Calculated properties

Within GGA-PBEsol, Cr1 N3 Ti2 in I4/mmm (-0.75% equibiaxial strain in (001)) is found to have a strain normal to the (001) plane of 0.339 %.
Al6 Co1 Pt1 Ru4 in P4/mmm (+1% equibiaxial strain in (001)) was studied in r²SCAN, where its strain normal to the (001) plane equals -0.774 %.